First-principles data

1. Cu$_{3}$Y$_{2}$Zn (Cm): DFT-r2SCAN 44 component of the elastic stiffness tensor in Voigt notation 22.0 GPa, 55 component of the elastic stiffness tensor in Voigt notation 27.0 GPa, 66 component of the elastic stiffness tensor in Voigt notation 22.7 GPa, 15 component of the elastic stiffness tensor in Voigt notation 5.3 GPa, 25 component of the elastic stiffness tensor in Voigt notation 12.4 GPa, 35 component of the elastic stiffness tensor in Voigt notation -1.7 GPa
2. CaCuO$_{7}$V$_{2}$ (P2/c): DFT-r2SCAN 46 component of the elastic stiffness tensor in Voigt notation 0.8 GPa
3. ordered Ga$_{0.5}$Al$_{0.5}$P (P-4m2): r²SCAN with spin–orbit coupling undoped a-axis Seebeck coefficient at 900 K -68 μV/K, intrinsic S$_{cc}$(900 K) -142 μV/K
4. ordered ZnGeAs$_{0.5}$P$_{1.5}$ (C2), O$_{P}$, site 2b at 0 0.76 0.5: r²SCAN with HSE06 band edges emission FWHM at 300 K for hole capture in charge state 0 0.28 eV
5. F$_{5}$GdK$_{2}$ (Pnma): DFT-r2SCAN G-modulus 21.6 GPa, tensile modulus 54.8 GPa, transverse contraction ratio 0.27, ρ$_{calc}$ 4.21 g/cm^3, bulk modulus 38.0 GPa, universal anisotropic index 0.29
6. Ta2Ni21B6 (Fm-3m): DFT-r2SCAN imaginary part of the interband dielectric function at 3 eV 14, imaginary part of the interband dielectric function at 5 eV 8.4
7. La2IrAgAl (P21/m): DFT-r2SCAN Ir–Al nearest-neighbor distance 2.48 Å, Ag–Al nearest-neighbor distance 2.71 Å, La–Ir nearest-neighbor distance 2.92 Å
8. ordered GaSb$_{0.5}$P$_{0.5}$ (I-42d): HSE06 with spin–orbit coupling undoped a-axis Seebeck coefficient at 900 K -426 μV/K, intrinsic S$_{cc}$(900 K) -234 μV/K
9. Al$_{9}$Mg$_{2}$Zn (P4/mmm): DFT-r2SCAN 11 component of the elastic stiffness tensor in Voigt notation 118 GPa, 12 component of the elastic stiffness tensor in Voigt notation 63.2 GPa, 13 component of the elastic stiffness tensor in Voigt notation 56.9 GPa, 33 component of the elastic stiffness tensor in Voigt notation 122 GPa, 44 component of the elastic stiffness tensor in Voigt notation 41.2 GPa, 66 component of the elastic stiffness tensor in Voigt notation 44.8 GPa
10. AgBrCl$_{2}$Cu (P-1): r²SCAN+rVV10 convex hull distance ΔE$_{hull}$ 34 meV atom⁻¹, cohesive energy (E$_{coh}$) 2.90 eV/atom, ρ$_{calc}$ 4.87 g/cm^3
11. AuCl$_{4}$K$_{2}$ (P4/mmm): r²SCAN+rVV10 in-plane (ab) hole effective mass 3.1 m0
12. GaN covered by amorphous Y$_{2}$O$_{3}$: r²SCAN with hybrid band edges (remark: a learned potential made the glass; this method failed a lab check: barrier for electrons) electron barrier height 1.429 eV
13. rutile (O$_{2}$Ti), Mg$_{Ti}$, in the growth that favours it most: r²SCAN with HSE06 band edges (remark: further charges may be stable) formation energy in the 0 charge state with the Fermi level at the valence band maximum 3.67 eV, formation energy in the -2 charge state with the Fermi level at the valence band maximum 4.03 eV
14. In$_{0.375}$Ga$_{0.625}$As$_{0.875}$Sb$_{0.125}$–In$_{0.0625}$Al$_{0.5625}$Ga$_{0.375}$As$_{0.4375}$Sb$_{0.5625}$ heterointerface, pseudomorphic on InP(001): HSE06 with spin–orbit coupling band offset CBM(second layer) − CBM(first layer) 0.957 eV, band offset VBM(first layer) − VBM(second layer) -0.0634 eV, calculated E$_{g}$(first layer) 0.502 eV, calculated E$_{g}$(second layer) 1.40 eV
15. Y3Zn2Al7 (R-3m): DFT-r2SCAN mean imaginary part of the interband dielectric function from 800 to 2500 nm 51
16. Ag$_{2}$SSe$_{2}$Zr (Cmc2$_{1}$): DFT-r2SCAN (remark: doubtful) harmonic mean of the directional hole effective masses 0.868 m0
17. Mn$_{2}$Na$_{4}$O$_{5}$ (Fddd): r²SCAN+U convex hull distance ΔE$_{hull}$ 0.0 meV atom⁻¹, ρ$_{calc}$ 3.56 g/cm^3
18. B$_{4}$H$_{16}$KY (Cmcm): DFT-r2SCAN formation energy from the elements -0.36 eV/atom
19. In2Te (Cmcm): r²SCAN+rVV10 G-modulus 16.5 GPa, tensile modulus 42.7 GPa, transverse contraction ratio 0.29, ρ$_{calc}$ 6.62 g/cm^3, bulk modulus 34.2 GPa, universal anisotropic index 3.8; vs expt.: In2Te (phase not stated): density 6.47 g/cm³
20. GaIn$_{6}$Mg$_{10}$ (P-31m): DFT-r2SCAN In-5s N(E$_{F}$) per eV per In atom 0.092, In-5p N(E$_{F}$) per eV per In atom 0.67, Ga-4s N(E$_{F}$) per eV per Ga atom 0.089, Ga-4p N(E$_{F}$) per eV per Ga atom 0.59
21. Fm-3m TaC(100)/P-6m2 MoP(10-10) junction: r²SCAN+rVV10 work of separation 2.36 J m-2, shortest interfacial contact distance 1.83 Å, contact potential difference Φ(film) − Φ(substrate) -1.75 eV
22. IrNi$_{3}$Y$_{2}$ (R-3m), neutral V$_{Ni}$, 24-atom cell, from the pure elements: DFT-r2SCAN defect formation enthalpy ΔH$_{f}$ 2.00 eV
23. CdMgSe$_{3}$Zn (P6$_{3}$mc): DFT-PBEsol (remark: without LO-TO splitting) highest optical phonon frequency at Γ 317 cm-1
24. Cl$_{6}$MnSnTl$_{2}$ (R-3): r²SCAN+U+rVV10 in-plane (ab) hole effective mass 1.5 m0, hole effective mass along c 1.6 m0
25. C$_{14}$H$_{19}$NO (Pc): DFT-HSE06 calculated energy band gap 5.15 eV
26. SSiTi (P4/nmm): DFT-r2SCAN Ti-3d N(E$_{F}$) per eV per Ti atom 0.52, Si-3p N(E$_{F}$) per eV per Si atom 0.056, S-3p N(E$_{F}$) per eV per S atom 0.043
27. CeNi2As2 (P4/nmm): DFT-r2SCAN G-modulus 52 GPa
28. IrMo$_{3}$Ti$_{4}$ (Pmmm): DFT-r2SCAN 44 component of the elastic stiffness tensor in Voigt notation 79.4 GPa, 55 component of the elastic stiffness tensor in Voigt notation 36.3 GPa, 66 component of the elastic stiffness tensor in Voigt notation 29.3 GPa
29. AlGd$_{3}$O$_{6}$ (Cmc2$_{1}$): DFT-r2SCAN bulk elastic modulus 147 GPa
30. Ga$_{15}$O$_{40}$PtRhSn$_{7}$ (P1): r²SCANh calculated energy gap including spin-orbit interaction 2.47 eV, ρ$_{calc}$ 6.13 g/cm^3, energy above the lowest-energy combination of other phases 98 meV atom⁻¹
31. Ti2GaSi3 (Amm2): DFT-r2SCAN mean atomic volume 14.6 Å³ per atom
32. BaBr$_{2}$Cl$_{2}$In$_{2}$ (C2/m): r²SCAN+rVV10 bulk elastic modulus 15 GPa